When the point defect Pb_{Bi} in Bi3InO6 (R-3, #148) is calculated with DFT-HSE06, the E(+1/−1) - E_VBM is 1.06 eV and the E_CBM - E(+1/−1) is 2.32 eV. We ran DFT-r2SCAN on Au4GaBi2Sb (P2/m) and found that its imaginary part of the interband dielectric function at 3 eV is 7.2 and its imaginary part of the interband dielectric function at 5 eV is 3.4. We ran DFT-r2SCAN on Pb7S6Se (R-3, #148) and found that its average volume per atom is 27.0 Å³ per atom. When SrGa2Al2 (I4/mmm, #139) is calculated with DFT-r2SCAN, the magnitude of the Ga quadrupole coupling constant is 28.0 MHz, the highest ν_NQR(Ga) is 14.0 MHz, the electric field gradient (EFG) Vzz at aluminum nuclei is -1.20 ×10²¹ V/m², the electric field gradient asymmetry η at the aluminum nucleus is 0.00, the magnitude of the Al quadrupole coupling constant is 4.25 MHz and the highest ν_NQR(Al) is 1.28 MHz. When CsZn4(BO3)(PO4)2 (P21/m) is calculated with DFT-r2SCAN, the electric field gradient (EFG) Vzz at cesium nuclei is -10.5 ×10²¹ V/m², the electric field gradient asymmetry η at the cesium nucleus is 0.92, the magnitude of the Cs quadrupole coupling constant is 0.869 MHz, the highest ν_NQR(Cs) is 0.169 MHz, the electric field gradient (EFG) Vzz at boron nuclei is 2.56 ×10²¹ V/m² and the electric field gradient asymmetry η at the boron nucleus is 0.02. When ZnMnIrO6 (P-31c, #163) (at 300 K) is calculated with r²SCAN+U, the median mean free path of heat-carrying phonons is 57 nm, the median group speed of heat-conducting phonon modes is 3.0 km s⁻¹ and the median lifetime of heat-carrying phonons is 15 ps. When Cs4La3PuS8 (R-3m, #166) is calculated with r²SCAN+rVV10, the magnetic moment at the Pu site is 4.76 μB. When NbNiCuAl (P63mc) is calculated with PET-OMat-S (machine-learned potential), the wavenumber of the lowest-lying optical phonon at the Brillouin zone centre (negative if imaginary) is 112.5 cm^-1. We ran DFT-r2SCAN on Ti2Rh5Ga (Pbam, #55) and found that its titanium 3d occupation number per atom is 2.7, its occupied Ti 3d band centre relative to EF is -2.63 eV, its rhodium 4d occupation number per atom is 8.3, its occupied Rh 4d band centre relative to EF is -2.83 eV, its gallium 4s occupation number per atom is 1.1 and its occupied Ga 4s band centre relative to EF is -7.48 eV. When Mg2GaSbO6 (R3, #146) is calculated with DFT-r2SCAN, the K0 is 184 GPa. We ran HSE06+SOC on Bi4SnTe7 (P-3m1, #164) and found that its intrinsic Seebeck coefficient at room temperature is 74 μV/K. We ran DFT-r2SCAN on NaBa2TcN4 (Pmmn, #59) and found that its electron effective mass along a is 0.65 m_e, its conduction-band effective mass along b is 0.65 m_e and its electron effective mass along the c axis is 1.6 m_e.